Simulation summary

We ran SevenNet-l3i5 (machine-learned potential) on N1 W1 Zr1 in P4/nmm, tetragonal and found that its formation energy from the elements is -0.20 eV atom⁻¹.